Compound, Symmetry, Theory, Result
TaCu2, P6/mmm, EAM (force field), volume of the conventional unit cell (Z = 1) 41.14 Å³
Ni4Pt3, "Imm2, #44", PET-OMat-S (machine-learned potential), unit-cell volume (14 atoms) 182.5 Å³
MnPb2, I4/mcm, MACE-MPA-0 (machine-learned potential), unit cell volume 294.0 Å³; number of formula units Z 4; volume per atom 24.50 Å³
CsK2Cu3As2, "R-3m, #166", LDA, volume of the conventional unit cell (hexagonal axes) 569.6 Å³; number of formula units Z 3
GeHf3C3Sn, Amm2, BEEF-vdW, unit cell volume 304.2 Å³; number of formula units Z 2; volume per atom 19.01 Å³
GaZrP2F, "Amm2, #38", PBEsol, conventional cell volume (10 atoms) 189.5 Å³
Na2Nb3Tc3Te6, "P-6, #174", r2SCAN+rVV10, volume of the unit cell 343.7 Å³; number of formula units Z 1
Ba2BiBr, "R-3m, #166", r2SCAN, volume of the unit cell (hexagonal axes) 522.7 Å³; number of formula units Z 3
FeNi2O3, P-3m1, CHGNet 0.3.0 (machine-learned potential), unit-cell volume 58.45 Å³; number of atoms in the cell 6
Li2BaCaAs2, "P-3m1, #164", r2SCAN, unit-cell volume 141.7 Å³; number of formula units Z 1; volume per atom 23.62 Å³
sapphire (aluminum(III) oxide), -, SevenNet-l3i5 (machine-learned potential), "unit cell volume (hexagonal axes, Z = 6) 262.5 Å³"
magnesium silicon nitride, "P3m1, #156", RPBE, unit cell volume (Z = 1) 45.26 Å³
KNaGdNbO5, "P4/nmm, #129", r2SCAN, volume of the unit cell (Z = 2) 263.2 Å³; volume per atom 14.62 Å³
GaSb3O6(PO4)2, R-3m, r2SCAN+rVV10, unit cell volume (hexagonal axes) 748.8 Å³; number of formula units Z 3
Y5Fe2B6, "R-3m, #166", r2SCAN, "unit-cell volume (hexagonal axes, 39 atoms) 605.3 Å³; volume per atom 15.52 Å³"
Li2CdGeS3Se, "Cm, #8", HSE06, unit cell volume (16 atoms) 351.9 Å³